{"compound": "RhCuTe4", "space_group": "P2/m", "system": "at 2 GPa", "method": "MACE-MPA-0 (machine-learned potential)", "softest optical mode frequency at q = 0 (negative if unstable) [cm-1]": 58.58}
{"compound": "TiO2(B)", "system": "negative charge carriers (e⁻)", "method": "HSE06 + SOC", "thermoelectric power at 600 K and a carrier density of 1e+18 cm⁻³ [uV/K]": -726, "thermoelectric power at 600 K and a carrier density of 1e+19 cm⁻³ [uV/K]": -528, "thermoelectric power at 600 K and a carrier density of 1e+20 cm⁻³ [uV/K]": -331, "thermoelectric power at 600 K and a carrier density of 1e+21 cm⁻³ [uV/K]": -147}
{"compound": "interstitial copper at the C54 TiSi2(111)/Si(001) interface", "system": "1.12×10¹⁴ per cm²", "method": "DFT (r2SCAN)", "remark": "another sort of site lies lower; an idealized interface; this method failed its lab check", "Schottky barrier height for electrons, φ_Bn [eV]": 0.43, "p-type Schottky barrier height [eV]": 0.35}
{"compound": "LaIrAl3", "space_group": "I4mm", "method": "DFT (r2SCAN)", "Al 3p orbital occupancy per atom": 2.1, "centroid of the occupied Al 3p PDOS (E_F = 0) [eV]": -3.01}
{"compound": "AuAlSe2", "space_group": "P21/m", "method": "r2SCAN+rVV10", "L* value": 51, "colour parameter a*": 4, "CIELAB b* (+ yellow, − blue)": -3, "CIELAB chroma": 5}
{"compound": "CsAuO2", "space_group": "C2/m", "method": "DFT (r2SCAN)", "harmonic mean of the directional hole effective masses [m₀]": 1.407, "median photon energy of the optical transitions [eV]": 6.313}
{"compound": "amorphous Sb17Ge13Te59Se11", "method": "r2SCAN+rVV10", "remark": "a learned potential made the glass", "density [g cm⁻³]": 5.54}
{"compound": "Sr7YbIr2O12", "space_group": "R32", "method": "hybrid DFT (HSE06)", "calculated E_gap [eV]": 0.00}
{"compound": "Fe2PdAu", "space_group": "P4/mmm", "method": "DFT (r2SCAN)", "mean Bader charge on iron atoms [e]": 0.61, "mean Bader charge on palladium atoms [e]": -0.44, "mean Bader charge on gold atoms [e]": -0.77}
{"compound": "kyanite (Al2SiO5)", "system": "neutral aluminum vacancy, site 2i at 0.04 0.32 0.3, Al-rich", "method": "DFT (r2SCAN)", "E_f [eV]": 13.31}
{"compound": "Ta4V9 (0001)", "space_group": "R-3m", "method": "DFT (r2SCAN)", "E_surf [J m⁻²]": 2.80}
{"compound": "Zr2MoNi", "space_group": "P4/mmm", "method": "DFT (r2SCAN)", "imaginary part of the interband dielectric function at 3 eV": 20, "imaginary part of the interband dielectric function at 5 eV": 13}